compound, space group, functional, volume of the unit cell (Z = 4) [Å³], volume per atom [Å³]
Zr₂TiN₂, C2/m, r²SCAN+D3(BJ), 266.5, 13.32